Calculated properties

Q: What does r2SCAN meta-GGA give for LaIrZn11 in C2/m?
A: The absorption of a small sphere in water (400 to 700 nm) is 14 μm²/μm³ and the absorption of a small sphere in water (700 to 1350 nm) is 3.9 μm²/μm³.